Computed values

r²SCAN run on KNaV2W2O12 (Pc) finished: total spin moment = 0.00 μB per formula unit
PBEsol+SOC run on Nd2InTl (P4/mmm) (remark: another spin order may be lower) finished: magnetic moment = 7.64 μB/formula unit
r²SCAN+rVV10 run on CaEuI4 (No. 10) finished: magnetic moment per formula unit = 7.00 μB
PBE+U run on Ba3O9Rh2V (No. 194) (remark: another spin order may be lower) finished: total spin moment per formula unit = 0.87 μB
r²SCAN+rVV10 run on CoGaNbS4 (No. 10) finished: net moment per formula unit = 0.13 μB
r²SCAN+rVV10 run on BiCuTe2 (P63mc) finished: total spin moment per formula unit = 0.00 μB
r²SCAN run on NiPd (No. 166) finished: net moment per formula unit = 1.2 μB
r²SCAN+U+rVV10 run on Cs2O10Ti3Y2 (No. 14) finished: magnetic moment per formula unit = 0.00 μB
GGA-PBEsol run on In3Mn2Pt (No. 123) (remark: another spin order may be lower) finished: net moment per formula unit = 5.63 μB
r²SCAN+rVV10 run on Rb3S6Sc2U (No. 12) finished: total magnetic moment per formula unit = 3.0 Bohr magnetons
SOGGA run on Ca2I6Mn (No. 162) (remark: another spin order may be lower) finished: net moment per formula unit = 5.00 μB
r²SCAN run on Co2La2O3S2 (No. 139) (remark: not the ground state) finished: magnetic moment = 6.00 μB/formula unit